First-principles data

Q: What does DFT-r2SCAN give for Sc2Co3Pt (space group P63/mmc)?
A: The calculated band gap is 0.00 eV.